tetragonal MnCoLi2 [#123] was studied in r²SCAN (remark: doubtful), where its unit-cell volume equals 55.72 Å³ and its number of atoms in the cell equals 4.

orthorhombic Ba2UTe4 [#55] was studied in r2SCAN+rVV10, where its unit-cell volume equals 562.4 Å³ and its number of formula units Z equals 2.